Computed values

1. Zr3Mn2In in P4/mmm: r²SCAN AFM ordering temperature (TN) 853 K, mean-field critical temperature 1060 K, θCW 957 K, spin-wave bandwidth 273 meV, maximum spin-wave velocity 21 km s⁻¹
2. RuRh4Pt7 in P-3m1: r2SCAN + spin-orbit coupling magnetic anisotropy constant K 0.90 MJ/m³, magnetic anisotropy energy (MAE) 0.25 meV per magnetic atom
3. CaMg6Ga6 in Immm: r²SCAN unscreened free-electron (Drude) plasma energy 6.50 eV, lowest bare plasma energy over all polarisations 4.55 eV, energy of the lowest plasmon mode 12.73 eV, LSPR quality factor −ε′/ε″ (λ = 633 nm) 1.3, solar absorptance αs (opaque) 19 %, light transmittance τv of a 10 nm layer 20 %
4. Ca5RhAu4 in P4/mmm: r²SCAN atomic volume 22.6 A^3/atom
5. orthorhombic silver thioarsenate (010) on top of orthorhombic Rb2P3(111): r2SCAN+rVV10 work of separation W_sep 0.60 J m-2, shortest interatomic distance across the interface 2.10 Å, interface dipole 2.36 eV
6. VPd6Au2 in C2/m, +1.5% shear strain between [001] and [010]: HSE magnetization M 0.22 Bohr magnetons per atom
7. Ta5Ru in Cmmm: GGA-PBEsol near-Fermi-level density of states (DOS, window half-width ≈ 0.2 eV) 0.783 states/eV per atom, G_Hill 75.80 GPa, VRH Young's modulus 204.8 GPa, Poisson's ratio νH in the Hill approximation 0.351, polycrystalline longitudinal sound velocity 4.469 km s⁻¹, transverse elastic wave velocity in the polycrystal 2.139 km s⁻¹
8. CaGa2 in P63/mmc, (10-10) surface, ending in Ga over Ga: r²SCAN work function 4.25 eV
9. HfZrO4 in P21, aluminum incorporated on the zirconium sublattice: r2SCAN with HSE06 band edges (remark: further charges may be stable) zero-phonon line for electron capture in charge state 0 4.62 eV, lattice relaxation energy for electron capture by the 0 charge state 1.30 eV, avg. phonon energy (e⁻ capture at q = 0) 54 meV, lower-bound estimate of the Huang–Rhys parameter S for electron trapping in charge state 0 23.9, classical CC-diagram barrier to nonradiative electron trapping by a defect of charge 0 2.12 eV, emission peak energy for radiative electron capture in charge state 0 3.32 eV
10. MnCrF5 in C2/c: r2SCAN + spin-orbit coupling spin-only magnetisation 1.03 T
11. loellingite FeAs2: r²SCAN electron Fröhlich coupling constant 0.372, stabilisation energy of the electron polaron 15 meV, polaron mass for electrons 1.4 m0, effective longitudinal optical phonon frequency 41 meV
12. ZrPd7 in Fm-3m: r²SCAN unscreened free-electron (Drude) plasma energy 4.59 eV, energy of the lowest plasmon mode 8.49 eV, LSPR quality factor −ε′/ε″ (λ = 633 nm) 0.14, solar absorptance αs (opaque) 36 %, light transmittance τv of a 10 nm layer 21 %, absorptive part ε2 of the interband dielectric function averaged from 800 to 2500 nm 48
13. amorphous ZrSiO (atomic ratio Zr:Si:O = 16.7:16.7:66.7), holes trapped by the film itself, mean over sites: r²SCAN (remark: the same calculation in HSE06 failed its lab check; a learned potential made the glass) (2+/1+) defect level above the top of the valence band 0.20 eV, (1+/0) defect level above the top of the valence band 0.14 eV, (2+/0) defect level above the top of the valence band 0.17 eV
14. Ti2Sn in P-62m: optPBE-vdW E_form -0.15 eV/atom
15. Mn2VGa in Fm-3m, (111) facet, V-terminated, with Mn beneath and, on the other side, Mn-terminated, with Ga beneath: r²SCAN mean specific surface energy 2.06 J m-2, mean surface stress (fxx + fyy)/2 (tension positive) 0.8 N/m
16. 4H-SiC in P63mc, nitrogen interstitial paired with fluorine incorporated on the carbon sublattice: HSE (remark: F_C–N_i can rearrange into a lower defect; N_i can rearrange into a lower defect) Eb for (F_{C}-N_{i}) (q = +1) from F_{C} (q = +1) + N_{i} (q = 0) (> 0 is attractive) 4.04 eV